Computed values

Compound  Symmetry  Theory  Remark  Result
trigonal CdZnSe₂  P3m1, No. 156  GGA-PBEsol  -  cell volume V 200.8 Å³; number of formula units Z 2
orthorhombic NbZrTi₂N₄  Pmm2, No. 25  r2SCAN meta-GGA  -  cell volume V (Z = 1) 83.50 Å³
monoclinic Cu₂SiO₅  P2₁, No. 4  r2SCAN meta-GGA  -  cell volume V (16 atoms) 185.0 Å³
trigonal Cu₂InSb₂  P-3m1, No. 164  r2SCAN+SOC  -  cell volume V 110.8 Å³; number of formula units Z 1; volume per atom 22.17 Å³
tetragonal TaTiWC₃  I4mm, No. 107  GGA-PBE  -  cell volume V (12 atoms) 127.8 Å³
triclinic C₁₈H₁₀Cl₂O₂S₂  P-1, No. 2  r2SCAN+D3(BJ)  -  cell volume V (Z = 1) 373.2 Å³; volume per atom 10.98 Å³
tetragonal NaCd₂GaO₄  I-42m, No. 121  vdW-DF3-opt2  -  cell volume V (16 atoms) 235.6 Å³
trigonal SrCa₃Ni₄  P3m1, No. 156  GGA-PBEsol  -  cell volume V 198.7 Å³; number of formula units Z 1
triclinic K₈Cr₄UO₁₈(NO₃)₂  P-1, No. 2  r2SCAN meta-GGA  -  cell volume V 623.2 Å³; number of atoms in the cell 39
cubic TaNb₂O₅  Pm-3n, No. 223  r2SCAN meta-GGA  -  cell volume V (48 atoms) 571.2 Å³
monoclinic LiAlH₄ (lithium alanate)  P2₁/c, No. 14  r2SCAN meta-GGA  -  cell volume V (12 atoms) 101.4 Å³
rhombohedral CuLaO₂  R-3m, No. 166  PET-OMAD-S (machine-learned potential)  doubtful: it relaxed to a cell whose proportions differ from the given one's by over 8%  cell volume V (hexagonal axes) 160.4 Å³; number of formula units Z 3
hexagonal MnFe₃  P-6m2, No. 187  GGA-PBEsol  -  cell volume V (4 atoms) 39.70 Å³; volume per atom 9.924 Å³
cubic Ti₃WN₄  Pm-3m, No. 221  r2SCAN meta-GGA  -  cell volume V (Z = 1) 76.96 Å³
orthorhombic ordered In₀.₂₅Al₀.₇₅N  Pmm2, No. 25  HISS  -  cell volume V 90.55 Å³; number of atoms in the cell 8
orthorhombic La₂Ni₈AlSi  Immm, No. 71  r2SCAN meta-GGA  -  cell volume V 345.0 Å³; number of formula units Z 2; volume per atom 14.38 Å³